Calculated properties

| Compound | Space group | Method | Remark | Result |
|---|---|---|---|---|
| Ni3PtCo3W | P-4m2, #115 | r2SCAN meta-GGA | another spin order may be lower | magnetic moment 4.06 μB/formula unit |
| La4As3 | I-43d, #220 | r2SCAN+rVV10 | - | net magnetic moment 0.00 μB/formula unit |
| NiSrN | Pnma, #62 | r2SCAN meta-GGA | - | total magnetic moment 0.3 μB/formula unit |
| Ba2Ag2NpS5 | C2/m | r2SCAN+rVV10 | - | total spin moment 3.0 μB per formula unit |
| cesium hexafluoromanganate(IV) | Fm-3m, #225 | HSE06 hybrid DFT | - | net magnetisation 3.00 μB per formula unit |
| K5Rb4Br9 | I4/mmm, #139 | DFT (PBE) | - | magnetic moment 0.00 μB/formula unit |
| Nb3Sb | Pm-3n, #223 | r2SCAN meta-GGA | - | net moment per formula unit 0.00 μB |
| Al5NiCo2 | R-3m, #166 | MS-B86bl | another spin order may be lower | magnetic moment per formula unit 3.76 μB |
| CoRb3Cl5 | I4/mcm, #140 | r2SCAN+U | the magnetic order is undecided | net magnetisation 3.00 μB per formula unit |
| OsHg3Mg8S12 | P1, #1 | r2SCAN meta-GGA | the magnetic order is undecided | net magnetisation 2.00 μB per formula unit |
| MnWI5 | C2221 | r2SCAN+U+rVV10 | - | net magnetic moment 0.00 μB/formula unit |
| chalcopyrite-ordered Ga2SbAs | - | r2SCAN+rVV10 | - | net moment per formula unit 0.00 μB |
| Ir2MnTa | P4/mmm, #123 | TASK | other calculations of this phase find no net moment | magnetic moment 3.42 μB per formula unit |
| VTaO5 | P2_1/c, #14 | r2SCAN+U+rVV10 | - | net magnetic moment 0.00 μB per formula unit |
| Fe7PtN2 | P4/mmm | r2SCAN meta-GGA | - | magnetic moment per formula unit 19.63 μB |
| LiRbF2 | P4/nmm, #129 | r2SCAN meta-GGA | - | net magnetic moment 0.00 μB per formula unit |
| V2Ga2O7 | C2/m, #12 | r2SCAN meta-GGA | another spin order may be lower | magnetic moment 2.00 μB/formula unit |
| sulvanite-type copper tantalum sulfide | - | r2SCAN meta-GGA | - | net magnetic moment 0.00 μB per formula unit |
| NiCoLiF6 | P4_2nm, #102 | r2SCAN meta-GGA | - | total spin moment per formula unit 0.00 μB |
| Mn3Cl5F | P-1, #2 | r2SCAN+U+rVV10 | - | total spin moment 10.00 μB per formula unit |
| Be4ZnTe5 | I-4m2, #119 | r2SCAN meta-GGA | - | net magnetic moment 0.00 μB per formula unit |
| NiFeS4 | P21/c | HSE06 hybrid DFT | - | net moment per formula unit 0.00 μB |
| MoNi2Se5 | C2/m, #12 | r2SCAN+rVV10 | - | net magnetisation 0.00 μB per formula unit |
| MnTaSi | P-62m, #189 | r2SCAN meta-GGA | - | magnetic moment per formula unit 0.00 μB |
| HgCaLi | Imm2, #44 | DFT (PBEsol) | - | net moment 0.00 μB/formula unit |
| Na2CoGeO4 | P2/c | r2SCAN+U | - | total spin moment 0.00 μB per formula unit |
| AlFe2Ge | Fmm2, #42 | vdW-DF2 | - | total magnetic moment 0.00 μB/formula unit |
| TaCsSe3 | Cmc2_1, #36 | r2SCAN+rVV10 | - | total magnetic moment per formula unit 0.00 μB |
| Mn2DyGe2 | I4/mmm, #139 | r2SCAN meta-GGA | other calculations of this phase find no net moment | total magnetic moment per formula unit 12.32 μ_B |
| SnBa5Br4 | I4/m, #87 | r2SCAN meta-GGA | - | magnetic moment 0.00 μB per formula unit |
| Bi2Fe4O9 | Pbam | BEEF-vdW | in its own antiferromagnetic order | net magnetic moment 0.00 μB per formula unit |
| Ni2SiP3 | Pm, #6 | r2SCAN meta-GGA | - | total magnetic moment 0.00 μB/formula unit |